According to r2SCAN+D4, trigonal Cu2BiSbS4(0001) surface (space group P3m1) (remark: may be polar) has a specific surface energy of 0.4 J/m². At the r²SCAN level, hexagonal Zr2MgC(10-10) surface (space group P63/mmc) (outermost layer Mg (out of MgZr2), subsurface 2 Zr (out of MgZr2) and 2 C) shows a specific surface energy of 1.6 J/m². At the r²SCAN level, orthorhombic Ga6V2Hf3(102) surface (space group Pmmn) shows a specific surface energy of 1.8 J/m². At the r²SCAN level, orthorhombic Ga2Fe6B(001) surface (space group Pnnm) shows a specific surface energy of 1.9 J/m². At the r²SCAN level, orthorhombic IrMn2(021) surface (space group Cmcm) shows a specific surface energy of 2.0 J/m². At the r2SCAN+rVV10 level, cubic GaAuSr(502) surface (space group P213) (remark: perhaps lowered by a distortion) shows a specific surface energy of 0.9 J/m². At the r²SCAN level, the (331) surface of V2MoRe (space group Fm-3m) shows a specific surface energy of 3.5 J/m². At the r2SCAN+rVV10 level, a (0001) slab of rhombohedral diindium sulfide (In2S) (space group R-3m) shows a specific surface energy of 0.4 J/m². According to r²SCAN, the (10-10) surface of Ba5V5O14 (space group P-3m1) has a specific surface energy of 0.9 J/m². At the r2SCAN+rVV10 level, orthorhombic SnGeSe2(010) surface (space group Pmc21) shows a specific surface energy of 0.4 J/m². At the r2SCAN+U level, triclinic SrCoC2O6(011) surface (space group P-1) (outermost layer O, subsurface O and C) shows a specific surface energy of 0.5 J/m². According to r²SCAN, the (101) surface of AgCd2GaS4 (space group I-42m) (ending in half a plane of Ag over S) has a specific surface energy of 0.5 J/m².